Computed values

According to HISS, PdPtSb2 (P-3m1) has a volume of the conventional unit cell of 81.39 Å³ and a number of atoms in the cell of 4.
According to r2SCAN meta-GGA, MnTe (Cmc2_1, No. 36) has a volume of the conventional unit cell (8 atoms) of 252.1 Å³.
At the r²SCAN+U+rVV10 level, Ca2NiO3Cl (P4/nmm, No. 129) shows a volume of the conventional unit cell of 190.7 Å³ and a number of formula units Z of 2.
At the PBEsol+D3(BJ) level, BiGaSe2Te (R3m, No. 160) shows a volume of the conventional unit cell (hexagonal axes) of 374.1 Å³ and a number of atoms in the cell of 15.
According to DFT (PBEsol), TaAl2 (P6_422, No. 181) has a volume of the conventional unit cell (9 atoms) of 148.3 Å³.
According to SevenNet-l3i5 (machine-learned potential), Mn5Co (Cmmm) has a volume of the conventional unit cell (Z = 2) of 128.4 Å³ and a volume per atom of 10.70 Å³.
At the r2SCAN meta-GGA level, K4Na2Si6O15 (C2/c) shows a volume of the conventional unit cell (Z = 4) of 1623 Å³ and a volume per atom of 15.03 Å³.
According to SevenNet-l3i5 (machine-learned potential), Al3InN4 (P-43m, No. 215) has a volume of the conventional unit cell of 94.13 Å³ and a number of formula units Z of 1.
According to GFN1-xTB (tight binding), Pt3ZrTeSe7 (P3m1, No. 156) (remark: doubtful: it relaxed to a cell whose proportions differ from the given one's by over 8%) has a volume of the conventional unit cell of 242.4 Å³, a number of atoms in the cell of 12 and a volume per atom of 20.20 Å³.
At the rev-vdW-DF2 level, Ta4W5 (I4/mmm) shows a volume of the conventional unit cell (18 atoms) of 300.0 Å³ and a volume per atom of 16.67 Å³.
At the MACE-MPA-0+D3(BJ) (machine-learned potential) level, Hf4Te3SeH4I4 (R3m, No. 160) shows a volume of the conventional unit cell (hexagonal axes, 48 atoms) of 1046 Å³.
At the r2SCAN meta-GGA level, Sr3Au2Pb4 (C2/m, No. 12) shows a volume of the conventional unit cell (18 atoms) of 551.2 Å³.